| Compound | Symmetry | Functional | Result |
|---|---|---|---|
| NbInSn | Cmce | r2SCAN | crystallographic density Dx 7.84 g/cm3; signed distance to the hull of all other phases (positive above) 38 meV per atom; cohesion energy 4.13 eV atom⁻¹; Fermi-level density of states 0.36 per eV per atom |
| MgZrZnGa | Pmmm | r2SCAN | absolute value of eQV_zz/h at the zirconium nucleus 13.3 MHz; highest-frequency Zr NQR line 3.83 MHz; electric field gradient Vzz at Zn 5.24 ×10²¹ V/m²; asymmetry parameter of the electric field gradient at Zn 0.63; absolute value of eQV_zz/h at the zinc nucleus 15.5 MHz; highest-frequency Zn NQR line 4.35 MHz |